Calculated properties

According to HSE06, MgNi2O4 [Pmmn, No. 59] has a magnitude of the largest Ni magnetic moment within atomic spheres of 0.94 μ_B and a magnitude of the largest O magnetic moment within atomic spheres of 0.29 μ_B.
At the HSE06 level, Li5CrBr2Cl6 [Cmmm, No. 65] shows a magnitude of the largest Cr magnetic moment within atomic spheres of 2.81 μ_B.
At the HSE06 level, MgVSiO5 [Cc, No. 9] shows a magnitude of the largest V magnetic moment within atomic spheres of 0.74 μ_B.
According to HSE06, SrIrV2O8 [P-3m1, No. 164] has a magnitude of the largest Ir magnetic moment within atomic spheres of 0.48 μ_B.
According to HSE06, Ba2TiVO6 [I4/mmm, No. 139] has a magnitude of the largest V magnetic moment within atomic spheres of 0.78 μ_B.
At the HSE06 level, AgCd2ZnF8 [P-1, No. 2] shows a magnitude of the largest Ag magnetic moment within atomic spheres of 0.64 μ_B.
According to HSE06, Cu3Al14S24 [Cm, No. 8] has a magnitude of the largest S magnetic moment within atomic spheres of 0.34 μ_B and a magnitude of the largest Cu magnetic moment within atomic spheres of 0.26 μ_B.
At the HSE06 level, NaAgMnBr6 [P312, No. 149] shows a magnitude of the largest Mn magnetic moment within atomic spheres of 4.47 μ_B, a magnitude of the largest Ag magnetic moment within atomic spheres of 0.45 μ_B and a magnitude of the largest Br magnetic moment within atomic spheres of 0.17 μ_B.